First-principles data

r2SCAN+rVV10 run on La3LuS4 in Pm-3m finished: unit-cell volume (Z = 1) = 190.8 Å³
HSE06 run on CaMgHg2As2 in P1 finished: unit-cell volume (Z = 1) = 149.4 Å³
r2SCAN run on tetragonal Pd4Zn in I4/m finished: unit-cell volume (10 atoms) = 146.0 Å³
SG4 run on HfIr8 in I4/mmm finished: unit-cell volume = 262.0 Å³, number of formula units Z = 2, volume per atom = 14.55 Å³
MACE-MPA-0 (machine-learned potential) run on CaY2O4 in Fd-3m finished: unit-cell volume = 909.0 Å³, number of formula units Z = 8
r2SCAN run on monoclinic AgRuF5 in C2/c finished: unit-cell volume (28 atoms) = 429.8 Å³, volume per atom = 15.35 Å³
r2SCAN+rVV10 run on rhombohedral sodium metaborate in R-3c finished: unit-cell volume (hexagonal axes, Z = 18) = 758.2 Å³
r2SCAN run on Nb3BP in Cmcm finished: unit-cell volume = 291.6 Å³, number of atoms in the cell = 20, volume per atom = 14.58 Å³
rev-vdW-DF2 run on tetragonal BaCuSeF in P4/nmm finished: unit-cell volume = 162.2 Å³, number of atoms in the cell = 8
EAM (force field) run on hexagonal Pt5Cu in P-6m2 finished: unit-cell volume (Z = 1) = 86.48 Å³, volume per atom = 14.41 Å³
r2SCAN run on Co2Ni3As2 in Ibam finished: unit-cell volume = 324.8 Å³, number of formula units Z = 4
r2SCAN+rVV10 run on orthorhombic RbBeCl3 in Cmc21 finished: unit-cell volume (20 atoms) = 502.8 Å³, volume per atom = 25.14 Å³
GFN1-xTB (tight binding) run on cubic W4GaS8 in F-43m finished: unit-cell volume (Z = 4) = 930.2 Å³
PBEsol run on tetragonal Ga3B2Sb5 in I-4m2 finished: unit-cell volume (Z = 2) = 477.6 Å³
PET-OMat-S (machine-learned potential) run on Au3Pd4 in I4/mmm finished: unit-cell volume = 231.3 Å³, number of atoms in the cell = 14
r2SCAN run on orthorhombic Y2AlGe2 in Immm finished: unit-cell volume = 213.3 Å³, number of formula units Z = 2